DFT results

Zr4CN in Imma; r²SCAN; cell volume (Z = 4) 404.2 Å³
Te2As2S in C2/m; HSE06+D3(BJ); cell volume 236.7 Å³; number of atoms in the cell 10; volume per atom 23.67 Å³
HfTiO4 in P212121; r²SCAN; cell volume 284.9 Å³; number of atoms in the cell 24
BiAs3S6 in P21/m; r²SCAN+D3(BJ); cell volume 452.4 Å³; number of atoms in the cell 20; volume per atom 22.62 Å³